First-principles data

When Nb5Hf [C2/m] (-1.5% uniaxial strain along [100]) is calculated with DFT-HSE06, the lowest zone-center optical phonon frequency (negative if imaginary) is 85.12 cm⁻¹.
We ran DFT-r2SCAN on AuCuIn₄ [P4/mmm] (+1% biaxial strain in the (110) plane) and found that its lowest zone-center optical phonon frequency (negative if imaginary) is 64.86 cm⁻¹.
We ran SevenNet-0 (machine-learned potential) on Ni₂AuAl [P4/mmm] and found that its lowest zone-center optical phonon frequency (negative if imaginary) is 91.92 cm⁻¹.
When NbAl4 [R-3m] is calculated with DFT-HSE06, the lowest zone-center optical phonon frequency (negative if imaginary) is 89.28 cm⁻¹.
When L12 Ni₃In (-1.2% uniaxial strain along [001]) is calculated with DFT-r2SCAN, the lowest zone-center optical phonon frequency (negative if imaginary) is 136.8 cm⁻¹.
When Sc₂MoZn₅ [I4mm] is calculated with DFT-PBEsol, the lowest zone-center optical phonon frequency (negative if imaginary) is 59.71 cm⁻¹.
We ran DFT-r2SCAN on In3AlAs3Sb [R3m] and found that its lowest zone-center optical phonon frequency (negative if imaginary) is 33.32 cm⁻¹.
When TiAl3-type Pd3In [I4/mmm] (+2% biaxial strain in the (110) plane) is calculated with DFT-r2SCAN, the lowest zone-center optical phonon frequency (negative if imaginary) is 122.9 cm⁻¹.
When In2PtAg [P4/mmm] is calculated with DFT-PBEsol, the lowest zone-center optical phonon frequency (negative if imaginary) is 64.58 cm⁻¹.
We ran rVV10 on VO2At [Cmcm] (on the lattice of TaO2At) and found that its lowest zone-center optical phonon frequency (negative if imaginary) is -558.9 cm⁻¹.
When rock-salt InSe [Fm-3m] (+2% uniaxial strain along [001]) is calculated with rev-vdW-DF2, the lowest zone-center optical phonon frequency (negative if imaginary) is 67.58 cm⁻¹.
When TiRh₃ [Pm-3m] (-1.5% uniaxial strain along [001]) is calculated with DFT-PBEsol, the lowest zone-center optical phonon frequency (negative if imaginary) is 171.8 cm⁻¹.
When HgAsP [R3m] is calculated with DFT-PBEsol, the lowest zone-center optical phonon frequency (negative if imaginary) is 19.42 cm⁻¹.
Measurements on Al0.4Ga0.6N (alloy, P63mc) find a thermal conductivity of 25 W/(m K) (300 K, 0.7 um thick HVPE film on sapphire, 3-omega). We ran DFT-PBEsol on Ga3Al2N5 [I-4m2] (at 6 GPa) and found that its lowest zone-center optical phonon frequency (negative if imaginary) is 137.6 cm⁻¹, its Tr(κL)/3 at 300 K is 112.4 W/mK, its κL perpendicular to c at 300 K is 134.1 W/mK and its average κL at 300 K (isotopically pure) is 123.3 W/mK.
We ran DFT-PBEsol on TiTaAl₄ [Amm2] and found that its lowest zone-center optical phonon frequency (negative if imaginary) is 168.0 cm⁻¹, its λ is 0.299 and its electronic mean free path at T = 300 K is 9.041 nm.
We ran DFT-PBEsol on Sc2ZrZn6 [P6/mmm] and found that its lowest zone-center optical phonon frequency (negative if imaginary) is 103.6 cm⁻¹.
When K2PtP2 [Cmcm] is calculated with PET-OMAD-S (machine-learned potential), the lowest zone-center optical phonon frequency (negative if imaginary) is 48.48 cm⁻¹.
We ran SevenNet-0 (machine-learned potential) on MnIrCoGe [F-43m] (at 12 GPa) and found that its lowest zone-center optical phonon frequency (negative if imaginary) is 82.89 cm⁻¹.
We ran PET-OMAD-S (machine-learned potential) on MgHg₂Se₃ [Cmc2₁] and found that its lowest zone-center optical phonon frequency (negative if imaginary) is 18.86 cm⁻¹, its Tr(κL)/3 at 300 K is 0.349 W/mK and its average κL at 300 K (isotopically pure) is 0.350 W/mK.
When MoSi2-type Zr₂Pd (+3% shear strain between [110] and [001]) is calculated with DFT-HSE06, the lowest zone-center optical phonon frequency (negative if imaginary) is 107.2 cm⁻¹.
We ran PET-OMat-S (machine-learned potential) on CaInP [P3m1] and found that its lowest zone-center optical phonon frequency (negative if imaginary) is 127.3 cm⁻¹, its Tr(κL)/3 at 300 K is 4.001 W/mK, its κL perpendicular to c at 300 K is 4.385 W/mK, its phonon thermal conductivity along the c-axis at 300 K is 3.235 W/mK and its average κL at 300 K (isotopically pure) is 4.026 W/mK.
We ran PET-OMat-S (machine-learned potential) on CoAu₂CuSn₂ [Immm] (+0.75% uniaxial strain along [100]) (remark: not the ground state) and found that its lowest zone-center optical phonon frequency (negative if imaginary) is 53.78 cm⁻¹.
When CsLiMgTe₂ [C2/m] is calculated with DFT-PBEsol, the lowest zone-center optical phonon frequency (negative if imaginary) is 32.91 cm⁻¹.
We ran PET-OMat-S (machine-learned potential) on Zr₆AuP₂ [P-62m] and found that its lowest zone-center optical phonon frequency (negative if imaginary) is 76.53 cm⁻¹.